PBEsol run on Ni3RuAl4 (Im-3m, No. 229) finished: cell volume (Z = 2) = 194.1 Å³, volume per atom = 12.13 Å³
GFN1-xTB (tight binding) run on In3PAs2 (Pmm2, No. 25) finished: unit cell volume = 330.2 Å³, number of formula units Z = 2
MACE-MPA-0 (a learned potential that was trained on PBE), at its own relaxed structure and not DFT's run on Mn3Si (Fm-3m, No. 225) finished: cell volume V = 174.1 Å³, number of formula units Z = 4, volume per atom = 10.88 Å³
PBEsol run on Zr2Ti2C3 (C2/m, No. 12) finished: cell volume V (Z = 2) = 183.2 Å³
r2SCAN run on Sr2Ir3 (Cmce, No. 64) finished: unit cell volume = 455.0 Å³, number of atoms in the cell = 20, volume per atom = 22.75 Å³
PBE+U run on Cs2MnFeF8 (P21/c, No. 14) finished: unit cell volume = 420.0 Å³, number of formula units Z = 2
PBEsol run on perovskite BaSnO3 finished: unit cell volume = 71.67 Å³, number of atoms in the cell = 5
PBEsol run on MgZnF4 (I41md, No. 109) finished: unit cell volume = 271.2 Å³, number of formula units Z = 4
PBE+U run on Cr3Ag4CdO8 (R-3m, No. 166) finished: cell volume (hexagonal axes) = 586.1 Å³, number of atoms in the cell = 48
r2SCAN run on SrPd2Tl2 (Pnma, No. 62) finished: volume of the conventional unit cell = 490.0 Å³, number of formula units Z = 4
optB88-vdW run on Ba2BiNbO6 (R-3) finished: cell volume (hexagonal axes) = 485.9 Å³, number of formula units Z = 3, volume per atom = 16.20 Å³
HSE06 run on Ba2HgO3 (C2/c, No. 15) finished: volume of the unit cell = 941.2 Å³, number of atoms in the cell = 48
revPBE run on antifluorite Li2Se finished: unit cell volume = 226.3 Å³, number of atoms in the cell = 12, volume per atom = 18.86 Å³
PBE run on Cs3Au2Sn2 (P-42m, No. 111) finished: cell volume (Z = 2) = 723.2 Å³
SevenNet-l3i5 (machine-learned potential) run on Ca2HfBiO6 (R3) finished: unit cell volume (hexagonal axes, 30 atoms) = 429.7 Å³
PBEsol run on LuScTa2O8 (P2) finished: unit cell volume (Z = 1) = 143.9 Å³
HSE06+D3 run on SiSSe (Ima2, No. 46) finished: cell volume V = 340.0 Å³, number of formula units Z = 4, volume per atom = 28.33 Å³
N12 run on NbNi6Cd (P4/mmm) finished: unit-cell volume (8 atoms) = 97.64 Å³, volume per atom = 12.21 Å³
MACE-MPA-0 (machine-learned potential) run on MgTi4O8 (R-3m, No. 166) finished: unit cell volume (hexagonal axes, Z = 3) = 452.7 Å³
HSE06+D3 run on Li3N (P6/mmm) finished: volume of the unit cell = 39.88 Å³, number of formula units Z = 1
PBEsol run on V4O5 (I4/m, No. 87) (remark: doubtful) finished: unit cell volume (18 atoms) = 168.1 Å³, volume per atom = 9.339 Å³
MACE-MPA-0 (machine-learned potential) run on Rh3Te4 (C2/m) finished: unit-cell volume (14 atoms) = 318.3 Å³
r2SCAN run on Ta3WB4 (Cm, No. 8) finished: cell volume = 176.2 Å³, number of atoms in the cell = 16
r²SCAN+rVV10 run on Cs2CuFeBr6 (I4/mmm, No. 139) finished: cell volume V (Z = 2) = 575.6 Å³, volume per atom = 28.78 Å³